{"compound": "FeCrV2", "space_group": "Fm-3m, #225", "method": "HSE06", "conventional cell volume [Å³]": 185.6, "number of formula units Z": 4}
{"compound": "Zr2LiK3Te6", "space_group": "C2/m, #12", "method": "r²SCAN+rVV10", "conventional cell volume [Å³]": 772.6, "number of formula units Z": 2, "volume per atom [Å³]": 32.19}